Calculated properties

Cu1 K1 Te3 Zr1 (Cmcm), temperature: 300, doping: 20 by scattering in proportion to the density of states in r²SCAN with spin-orbit coupling => Seebeck coefficient at 300 K and an electron concentration of 10²⁰ cm⁻³ with a scattering rate proportional to the density of states -8 uV/K, S (p = 10²⁰ cm⁻³, T = 300 K, τ⁻¹ ∝ DOS) 72 uV/K